Computed values

Crystal & Space group & Functional & Result \\
\hline
InAu$_{2}$Sc$_{3}$ & #123 & DFT (r2SCAN) & cell volume (Z = 1) 122.4 Å³ \\
YBC & #63 & DFT (r2SCAN) & unit-cell volume 156.0 Å³; number of atoms in the cell 12 \\
Cd$_{2}$SSe & #156 & Stillinger-Weber (force field) & cell volume 104.9 Å³; number of formula units Z 1 \\
Ni$_{2}$P$_{2}$O$_{7}$ & #15 & r2SCAN+U & volume of the unit cell 1439 Å³; number of formula units Z 12 \\
CuAg$_{2}$PS$_{4}$ & #42 & DFT-PBEsol & cell volume V 617.4 Å³; number of atoms in the cell 32 \\
Be$_{4}$YNaN$_{4}$ & #140 & DFT (r2SCAN) & unit cell volume (40 atoms) 424.4 Å³; volume per atom 10.61 Å³ \\
Al$_{3}$Ga$_{2}$Sc$_{3}$N$_{8}$ & #156 & DFT-PBEsol & unit cell volume (16 atoms) 193.0 Å³; volume per atom 12.06 Å³ \\
Ru$_{5}$Ta$_{4}$Mg & #123 & DFT (r2SCAN) & unit cell volume 156.6 Å³; number of atoms in the cell 10 \\
KNO$_{3}$ & #59 & r2SCAN+rVV10 & unit-cell volume (Z = 2) 130.7 Å³ \\
Ti$_{8}$Pb$_{7}$CaO$_{24}$ & #99 & B3LYP & volume of the unit cell (Z = 1) 568.0 Å³ \\
AlAg & Pmmn & PET-OMAD-S (machine-learned potential) & cell volume (Z = 2) 64.35 Å³ \\
Zn$_{5}$Hg$_{2}$MgTe$_{8}$ & #156 & DFT (r2SCAN) & cell volume 493.9 Å³; number of formula units Z 1 \\
PdRu$_{3}$ & #194 & DFT (r2SCAN) & unit cell volume (8 atoms) 110.9 Å³ \\
Co$_{6}$NbMo & #123 & SevenNet-l3i5 (machine-learned potential) & volume of the conventional unit cell 94.94 Å³; number of formula units Z 1 \\
ordered AlP$_{0.5}$Sb$_{0.5}$ & #160 & DFT-PBEsol & cell volume (hexagonal axes) 588.7 Å³; number of atoms in the cell 24 \\
GaSBr & #59 & PBE+D3(BJ) & cell volume 137.2 Å³; number of formula units Z 2; volume per atom 22.87 Å³ \\
TaCuSrS$_{4}$ & #23 & DFT (r2SCAN) & volume of the unit cell 333.1 Å³; number of atoms in the cell 14; volume per atom 23.79 Å³ \\
Tb$_{2}$Ba$_{3}$P$_{4}$S$_{16}$ & #60 & LAK & unit cell volume (Z = 4) 2602 Å³; volume per atom 26.02 Å³ \\
La$_{2}$Ba$_{2}$SbAs & #63 & PET-OMat-S (machine-learned potential) & unit cell volume 879.4 Å³; number of formula units Z 4; volume per atom 36.64 Å³ \\
CaPdO3 & P6322 & LAK & unit cell volume (10 atoms) 138.4 Å³ \\
Ta2VIr3Rh3Zn3 & Imm2 & MACE-MPA-0 (machine-learned potential) & unit cell volume (Z = 2) 349.7 Å³ \\
Ga$_{3}$Ir$_{2}$La$_{2}$Sb$_{3}$ & #8 & DFT-PBE & cell volume (20 atoms) 465.8 Å³ \\
LiKRbAs & #11 & MACE-MPA-0 (machine-learned potential) & unit cell volume (8 atoms) 261.7 Å³; volume per atom 32.72 Å³ \\
GeSc$_{2}$Te$_{4}$ & #166 & rVV10 & volume of the unit cell (hexagonal axes, Z = 3) 632.4 Å³ \\